Simulation summary

formula  space group  system  functional  result
BaPtSn2  Cmcm  -  DFT (r2SCAN)  formation energy from the elements -0.82 eV atom⁻¹
Mg5WIr6  Immm  193Ir Mössbauer spectrum  DFT (r2SCAN)  mean isomer shift δ with respect to metallic iridium 0.06 mm/s